Calculated properties

Crystal, Symmetry, Functional, Conventional cell volume [Å³], Number of formula units Z, Volume per atom [Å³]
β-magnesium molybdate, No. 12, DFT-PBE, 668.2, 8, 13.92